Simulation summary

Compound & Symmetry & Theory & K_0 [GPa] \\
\hline
Bi₂Cd₃S₂Cl₈ & C2/m & SevenNet-l3i5+D3(BJ) (machine-learned potential) & 32 \\